Computed values

r²SCAN gives C40 TiSi$_{2}$ in P6$_{2}$22 an average on-site harmonic force constant for titanium of 232 N/m and an average on-site harmonic force constant for silicon of 132 N/m.
r²SCAN gives BaCaO2 in Pnma an average on-site harmonic force constant for barium of 98 N/m, an average on-site harmonic force constant for calcium of 157 N/m and an average on-site harmonic force constant for oxygen of 95 N/m.
r²SCAN predicts that 2H-AgInO2 in P63/mmc has an average on-site harmonic force constant for silver of 126 N/m, an average on-site harmonic force constant for indium of 267 N/m and an average on-site harmonic force constant for oxygen of 190 N/m.
r²SCAN gives monoclinic La$_{2}$CuP$_{2}$O in C2/m an average on-site harmonic force constant for lanthanum of 144 N/m, an average on-site harmonic force constant for copper of 92 N/m, an average on-site harmonic force constant for phosphorus of 126 N/m and an average on-site harmonic force constant for oxygen of 113 N/m.
r2SCAN+rVV10 predicts that chalcopyrite CuGaTe$_{2}$ in I-42d has an average on-site harmonic force constant for copper of 73 N/m, an average on-site harmonic force constant for gallium of 126 N/m and an average on-site harmonic force constant for tellurium of 136 N/m.
r2SCAN+U gives trigonal Ba$_{3}$MnSb$_{2}$O$_{9}$ in P-3m1 an average on-site harmonic force constant for barium of 110 N/m, an average on-site harmonic force constant for manganese of 140 N/m, an average on-site harmonic force constant for antimony of 522 N/m and an average on-site harmonic force constant for oxygen of 159 N/m.
r²SCAN gives Lu(CH3ON)2(HCO2)3 in C2 an average on-site harmonic force constant for nitrogen of 903 N/m, an average on-site harmonic force constant for hydrogen of 240 N/m, an average on-site harmonic force constant for lutetium of 233 N/m, an average on-site harmonic force constant for carbon of 943 N/m and an average on-site harmonic force constant for oxygen of 431 N/m.
r²SCAN predicts that trigonal ZnSiTeO$_{6}$ in P-31c has an average on-site harmonic force constant for zinc of 92 N/m, an average on-site harmonic force constant for silicon of 472 N/m, an average on-site harmonic force constant for tellurium of 822 N/m and an average on-site harmonic force constant for oxygen of 291 N/m.
r2SCAN+rVV10 gives tetragonal AgIn$_{2}$AsTe$_{2}$ in I-4m2 an average on-site harmonic force constant for silver of 56 N/m, an average on-site harmonic force constant for indium of 118 N/m, an average on-site harmonic force constant for arsenic of 141 N/m and an average on-site harmonic force constant for tellurium of 111 N/m.
r²SCAN predicts that YBS3 in P21/c has an average on-site harmonic force constant for yttrium of 109 N/m, an average on-site harmonic force constant for boron of 295 N/m and an average on-site harmonic force constant for sulfur of 171 N/m.
r²SCAN predicts that orthorhombic MgZn$_{2}$O$_{3}$ in Imm2 has an average on-site harmonic force constant for magnesium of 220 N/m, an average on-site harmonic force constant for zinc of 176 N/m and an average on-site harmonic force constant for oxygen of 209 N/m.
r²SCAN predicts that Ti4C3N in R-3m has an average on-site harmonic force constant for titanium of 269 N/m, an average on-site harmonic force constant for carbon of 266 N/m and an average on-site harmonic force constant for nitrogen of 210 N/m.
r2SCAN+rVV10 predicts that hexagonal BaP in P-62m has an average on-site harmonic force constant for barium of 72 N/m and an average on-site harmonic force constant for phosphorus of 93 N/m.
r2SCAN+rVV10 gives orthorhombic BaLaCuTe$_{3}$ in Pnma an average on-site harmonic force constant for barium of 55 N/m, an average on-site harmonic force constant for lanthanum of 104 N/m, an average on-site harmonic force constant for copper of 39 N/m and an average on-site harmonic force constant for tellurium of 83 N/m.
r²SCAN predicts that VSbO4 in I41md has an average on-site harmonic force constant for vanadium of 316 N/m, an average on-site harmonic force constant for antimony of 527 N/m and an average on-site harmonic force constant for oxygen of 237 N/m.
r²SCAN predicts that tetragonal Ag$_{2}$Cu$_{2}$O$_{3}$ in I4$_{1}$/amd has an average on-site harmonic force constant for silver of 136 N/m, an average on-site harmonic force constant for copper of 224 N/m and an average on-site harmonic force constant for oxygen of 201 N/m.